AM05 run on RbTlIn₂Se₂ (space group No. 2) (remark: doubtful: it includes the strain energy of another functional's geometry) finished: excess enthalpy over a mechanical mixture of Cmcm RbInSe and Cmcm TlInSe = -9.947 meV per atom